Calculated properties

[HSE06+D3] AlSiS3 in P-31m, no. 162: conventional cell volume = 198.5 Å³, number of formula units Z = 2
[PBE+D3(BJ)] zinc-blende ZnS in F-43m: volume of the conventional unit cell = 156.0 Å³, number of formula units Z = 4